Calculated properties

HSE06 hybrid DFT predicts that LuO2 (C2/m) has a unit cell volume of 146.5 Å³ and a number of atoms in the cell of 12. r²SCAN+rVV10 gives orthorhombic sodium hexafluorostannate (Fddd, no. 70) a unit cell volume of 1100 Å³, a number of atoms in the cell of 72 and a volume per atom of 15.28 Å³.